First-principles data

- Ag1 Al1 Zr1 (Cmcm), (010) surface plane, 8.0 Å film: HISS (remark: doubtful) workfunction 4.5 eV
- Pt2AgB (P21/m), (100) surface, 11.2 Å film: HSEsol workfunction 5.1 eV